First-principles data

formula; symmetry; method; result
Pt7I8Br6; Cmce; hybrid DFT (HSE06); "calculated min. direct gap 0.56 eV; calculated band gap in the presence of spin-orbit coupling 0.54 eV"
KNiAsO₄; R3̄; hybrid DFT (HSE06); calculated min. direct gap 4.81 eV
HgCoCl4; P-42c; hybrid DFT (HSE06); "calculated min. direct gap 3.62 eV; calculated band gap in the presence of spin-orbit coupling 3.32 eV"
BeW₂N₄; R3m; hybrid DFT (HSE06); calculated min. direct gap 1.32 eV